DFT results

Hf(AsO4)F [C2/m, #12]
functional: r²SCAN
one-dimensional √⟨u²⟩ for Hf at 0 K: 2.8 pm
one-dimensional √⟨u²⟩ for Hf at room temperature: 6.0 pm